[r2SCAN meta-GGA] La2MnPt9 [P4/mmm]: energy above the ground-state hull = 163 meV/atom, E_coh = 5.91 eV per atom, total DOS at the Fermi energy = 0.72 per eV per atom, γ_band = 20.3 mJ/(mol K²), density = 16.49 g/cm3, formation energy per atom including spin-orbit coupling = -0.674 eV per atom
[r2SCAN meta-GGA] Sc6Ni7Al16 [Fm-3m]: isochoric molar heat capacity at 50 K = 90 J/(mol K), isochoric molar heat capacity at 100 K = 319 J/(mol K), isochoric molar heat capacity at 200 K = 560 J/(mol K), isochoric molar heat capacity at 298 K = 641 J/(mol K), isochoric molar heat capacity at 600 K = 702 J/(mol K), isochoric molar heat capacity at 1000 K = 716 J/(mol K)
[PBEsol+DMFT] GaNi5P [P4/mmm], (100)-plane biaxial strain: -2%: linear specific heat coefficient γ = 3.353 mJ/(mol K²)
[r2SCAN meta-GGA] CoMn2Sn [Imm2]: isochoric molar heat capacity at 50 K = 27.2 J/(mol K), isochoric molar heat capacity at 100 K = 64.8 J/(mol K), isochoric molar heat capacity at 200 K = 88.4 J/(mol K), isochoric molar heat capacity at 298 K = 94.4 J/(mol K), isochoric molar heat capacity at 600 K = 98.4 J/(mol K), isochoric molar heat capacity at 1000 K = 99.2 J/(mol K)
[r2SCAN meta-GGA] Sc2ZnIn [P4/mmm]: energy above the ground-state hull = 35 meV/atom, E_coh = 3.43 eV per atom, total DOS at the Fermi energy = 0.78 per eV per atom, γ_band = 7.32 mJ/(mol K²), density = 5.47 g/cm3
[r2SCAN meta-GGA] Ni4Sn13Yb7 [P4/m]: energy above the ground-state hull = 0.0 meV/atom, E_coh = 3.69 eV per atom, total DOS at the Fermi energy = 0.71 per eV per atom, γ_band = 40.3 mJ/(mol K²), density = 8.89 g/cm3, formation energy per atom including spin-orbit coupling = -0.557 eV per atom
[r2SCAN meta-GGA] Ga3La3Rh2 [P-62m]: energy above the ground-state hull = 139 meV/atom, E_coh = 4.60 eV per atom, total DOS at the Fermi energy = 0.82 per eV per atom, γ_band = 15.44 mJ/(mol K²), density = 6.96 g/cm3
[r2SCAN meta-GGA] Ca2N2F [C2/c]: 50 K vibrational entropy = 5.0 J/(mol K), 100 K vibrational entropy = 23.5 J/(mol K), 200 K vibrational entropy = 68.0 J/(mol K), 298 K vibrational entropy = 105.0 J/(mol K), 600 K vibrational entropy = 181.5 J/(mol K), 1000 K vibrational entropy = 242.0 J/(mol K)